DFT results

Task: estimate the HSE06 result for scheelite-type YAsO4 (space group I41/a).
Answer: unit-cell volume (Z = 4) 279.1 Å³

Q: What does vdW-DF2 give for PdPtNi2Sn4 (space group P4mm)?
A: The unit-cell volume (Z = 1) is 172.4 Å³.

Q: What does MACE-MPA-0 (machine-learned potential) give for rutile-type ruthenium oxide?
A: The unit-cell volume is 65.84 Å³ and the number of atoms in the cell is 6.

Task: estimate the LDA result for SnPb3 (space group P3m1).
Answer: unit-cell volume 150.9 Å³, number of atoms in the cell 4 and volume per atom 37.72 Å³